DFT results

Compound	Space group	Functional	Valence band edge splitting ΔE_v between spin channels [eV]	Opposite-spin CBM relative to the overall CBM [eV]
monoclinic K4(O2)Br3	#15	r2SCAN+rVV10	0.45	2.34
triclinic C22H32MnN12O10	#2	r2SCAN+rVV10	1.64	0.00